First-principles data

With MGGAC, we obtain for Sn6B3O9Br2Cl [R3] a computed energy gap of 2.96 eV.
With HSE06, we obtain for Hg3(AsO4)2 [R-3m, rhombohedral] a computed energy gap of 1.42 eV.
With HSE06, we obtain for RbCuF3 [P4/mbm, tetragonal] a computed energy gap of 4.62 eV.
Calculations on La2Pd4Ga3Bi [P-4m2, tetragonal] with r²SCAN yield a computed energy gap of 0.00 eV.
Calculations on BiAs [R3m, rhombohedral] with r2SCAN+D4 yield a computed energy gap of 0.00 eV.
Calculations on Rb2PdAsP [P21/m] (+2.4% biaxial strain in the (001) plane, other dimensions held) with HSE06 yield a computed energy gap of 1.68 eV.
Calculations on Au2ZnSnS3Se [P1, triclinic] with PBEsol yield a computed energy gap of 0.75 eV.
Measurements on MnTe (zincblende, F-43m) find a band gap of 3.2 eV (film, metastable, MBE-grown). Calculations on zinc-blende MnTe with HSE06 yield a computed energy gap of 2.79 eV.
Calculations on CaBi2TiO6 [R3, rhombohedral] with HSE06 yield a computed energy gap of 4.09 eV.
With r2SCAN+U+rVV10, we obtain for Fr2NaCrCl6 [Fm-3m] a computed energy gap of 2.77 eV.
With PBEsol, we obtain for Ti2MnRh2AuAl2 [P-4m2, tetragonal] a computed energy gap of 0.00 eV.
Calculations on Cr3N [P6322, hexagonal] (biaxially strained by -3% in the (0001) plane) with PBEsol yield a computed energy gap of 0.00 eV.